Simulation summary

Calculations on Cl6 Ge1 Pb1 Rb2 (space group P1, no. 1) with r²SCAN shifted to the HSE06 gap + SOC yield a refractive index for 589 nm light polarised at an angle of 30° to the a-axis of 2.26, a refractive index at 589 nm in a direction 44° from the b axis of 2.26 and a refractive index (589 nm, 45° from c) of 2.52.

Calculations on B1 Ge1 Li1 O4 (space group I-4, no. 82) with r²SCAN shifted to the HSE06 gap yield a refractive index at 589 nm (E ⊥ c) of 1.69 and a n (E ∥ c, λ = 589 nm) of 1.67. In experiments on it, the refractive index is 1.6857 (at 589 nm, middle principal value).

Calculations on F6 Mo1 Na1 Zn1 (space group P-31c, no. 163) with r²SCAN+U shifted to the HSE06 gap yield a refractive index at 589 nm (E ⊥ c) of 1.55 and a n (E ∥ c, λ = 589 nm) of 1.51.

Calculations on K4 O21 Te2 U5 (space group P-1, no. 2) with r²SCAN shifted to the HSE06 gap yield a refractive index at 589 nm in a direction 31° from the b axis of 1.90, a refractive index (589 nm, 45° from c) of 1.93 and a refractive index for 589 nm light polarised at an angle of 29° to the a-axis of 1.97.

Calculations on H6 K1 Na1 Pt1 (space group P312, no. 149) with r²SCAN shifted to the HSE06 gap yield a refractive index at 589 nm (E ⊥ c) of 1.76 and a n (E ∥ c, λ = 589 nm) of 1.77.

Calculations on B1 Cs1 Se2 (space group C2/c, no. 15) with r²SCAN+rVV10 shifted to the HSE06 gap yield an index of refraction for 589 nm light polarized perpendicular to the bc-plane of 2.08, a b-axis refractive index at 589 nm of 2.13 and a n (E ∥ c, λ = 589 nm) of 2.30.

With r²SCAN+rVV10 shifted to the HSE06 gap, we obtain for P1 S4 Sn1 Tl1 (space group Pna21, no. 33) a refractive index for 589 nm light polarised parallel to the a-axis of 2.97, a b-axis refractive index at 589 nm of 3.02 and a n (E ∥ c, λ = 589 nm) of 2.96.

Calculations on Cl4 Cs2 S2 U1 (space group C2/m, no. 12) with r²SCAN+rVV10 shifted to the HSE06 gap yield a refractive index (589 nm, 32° from c) of 1.91, a b-axis refractive index at 589 nm of 1.93 and a refractive index for 589 nm light polarised at an angle of 33° to the a-axis of 2.27.

With r²SCAN+rVV10 shifted to the HSE06 gap, we obtain for Cl6 Li2 Pu1 Rb1 (space group R-3, no. 148) a refractive index at 589 nm (E ⊥ c) of 1.60 and a n (E ∥ c, λ = 589 nm) of 1.58.

With r²SCAN+rVV10 shifted to the HSE06 gap, we obtain for S12 Sn5 Ti3 (space group Pm, no. 6) a refractive index (589 nm, 13° from c) of 4.05, a b-axis refractive index at 589 nm of 4.02 and a refractive index for 589 nm light polarised at an angle of 14° to the a-axis of 4.22.

With r²SCAN+rVV10 shifted to the HSE06 gap, we obtain for C12H5Cl5 (space group P-1, no. 2) a refractive index for 589 nm light polarised at an angle of 34° to the a-axis of 1.67, a refractive index at 589 nm in a direction 45° from the b axis of 1.96 and a refractive index (589 nm, 28° from c) of 2.08.

With r²SCAN+rVV10 shifted to the HSE06 gap, we obtain for S2 V1 (space group P63mc, no. 186) a refractive index at 589 nm (E ⊥ c) of 3.98 and a n (E ∥ c, λ = 589 nm) of 3.56.

Calculations on Fr2 I5 Mn1 (space group I4mm, no. 107) with r²SCAN+U+rVV10 shifted to the HSE06 gap yield a refractive index at 589 nm (E ⊥ c) of 1.61 and a n (E ∥ c, λ = 589 nm) of 1.72.

Calculations on Rb2TlMo3F12 (space group C2/m) with r²SCAN+U shifted to the HSE06 gap yield a b-axis refractive index at 589 nm of 1.59, a refractive index for 589 nm light polarised parallel to the a-axis of 1.59 and an index of refraction at 589 nm for light polarized perpendicular to the ab-plane of 1.62.

With r²SCAN+U shifted to the HSE06 gap, we obtain for Co1 Li1 O4 Pa1 (space group Imma, no. 74) a refractive index for 589 nm light polarised parallel to the a-axis of 1.88, a b-axis refractive index at 589 nm of 2.04 and a n (E ∥ c, λ = 589 nm) of 2.04.

With r²SCAN+U shifted to the HSE06 gap, we obtain for Co2 Ni1 O4 Si1 (space group Cm, no. 8) a refractive index (589 nm, 18° from c) of 2.32, a refractive index for 589 nm light polarised at an angle of 52° to the a-axis of 2.61 and a b-axis refractive index at 589 nm of 2.73.